DFT results

At the DFT-PBEsol level, CuNiCo$_{2}$ [I4/mmm, no. 139] shows a unit cell volume of 85.00 Å³ and a number of atoms in the cell of 8.
According to MACE-MPA-0 (machine-learned potential), ScAlN2 [R-3m] has a volume of the conventional unit cell (hexagonal axes) of 119.8 Å³ and a number of formula units Z of 3.
According to DFT-PBEsol, L12 Rh$_{3}$Hf has a unit cell volume (Z = 1) of 58.80 Å³.
At the DFT-r2SCAN level, SnZrTh [P4/nmm, no. 129] shows a unit cell volume (Z = 2) of 166.1 Å³.
According to PET-OMat-S (machine-learned potential), Co2WGe2 [I4/mmm] has a unit cell volume (Z = 2) of 136.2 Å³.
At the DFT-r2SCAN level, L12 Al$_{3}$Lu shows a volume of the conventional unit cell (Z = 1) of 71.90 Å³.
According to DFT-r2SCAN, LiCo2IO6 [R3] has a unit cell volume (hexagonal axes) of 294.3 Å³, a number of formula units Z of 3 and a volume per atom of 9.808 Å³.
At the PET-OMAD-S+D3(BJ) (machine-learned potential) level, Hg$_{2}$CdSe$_{2}$Te [Cmc2$_{1}$, no. 36] shows a unit-cell volume (Z = 4) of 705.5 Å³.
According to PET-MAD-S 1.6 (machine-learned potential), Ge$_{4}$Si [C2/m, no. 12] has a unit cell volume of 446.0 Å³ and a number of formula units Z of 4.
According to DFT-PBEsol, InGa2As3 [C2221] has a cell volume (Z = 4) of 585.0 Å³.
According to PET-OMat-S (machine-learned potential), In$_{5}$GeSe$_{3}$S [Cm, no. 8] has a unit cell volume (20 atoms) of 497.8 Å³.
According to DFT-r2SCAN, Al$_{2}$Ga$_{4}$Ag$_{2}$Mg$_{3}$ [P-3m1, no. 164] has a unit cell volume of 206.4 Å³ and a number of formula units Z of 1.
At the DFT-r2SCAN level, VCu$_{2}$RbO$_{5}$ [P4mm, no. 99] shows a volume of the unit cell of 136.4 Å³, a number of formula units Z of 1 and a volume per atom of 15.16 Å³.
According to DFT-r2SCAN, AlSi$_{34}$BC$_{34}$N$_{2}$ [P3m1, no. 156] has a volume of the conventional unit cell of 735.8 Å³ and a number of formula units Z of 1.
According to r2SCAN+D3(BJ), BiSbAs2 [R3m] has a unit cell volume (hexagonal axes) of 336.4 Å³ and a number of formula units Z of 3.
At the DFT-r2SCAN level, TlH$_{3}$Cu$_{2}$S$_{2}$O$_{10}$ [C2/m, no. 12] shows a conventional cell volume (Z = 2) of 399.0 Å³.
According to PET-OMat-S (machine-learned potential), ThSbTe [P4/nmm, no. 129] has a unit-cell volume of 181.0 Å³, a number of formula units Z of 2 and a volume per atom of 30.16 Å³.
According to PET-OMat-S (machine-learned potential), BaZnIn3 [I4mm] has a volume of the unit cell of 284.5 Å³ and a number of atoms in the cell of 10.
According to PET-OMat-S (machine-learned potential), ThCr2Si2-type Fe$_{2}$BaAs$_{2}$ has a cell volume V (10 atoms) of 201.3 Å³.
At the DFT-HSE06 level, BaC2 [C2/m] shows a volume of the conventional unit cell (12 atoms) of 279.5 Å³.
According to DFT-r2SCAN, Sn$_{2}$Hf$_{4}$N$_{3}$ [R-3m, no. 166] has a cell volume (hexagonal axes, 27 atoms) of 418.5 Å³ and a volume per atom of 15.50 Å³.
At the DFT-r2SCAN level, Al$_{3}$Cu$_{2}$CoZrLi$_{2}$ [Amm2, no. 38] shows a unit cell volume (18 atoms) of 261.8 Å³.
According to PET-OMAD-S (machine-learned potential), Zn$_{4}$S$_{3}$O [P-43m, no. 215] has a conventional cell volume of 137.0 Å³, a number of formula units Z of 1 and a volume per atom of 17.12 Å³.
According to DFT-PBEsol, Al$_{3}$PdCa$_{3}$Ge$_{2}$ [P-62m, no. 189] has a volume of the conventional unit cell of 179.6 Å³ and a number of formula units Z of 1.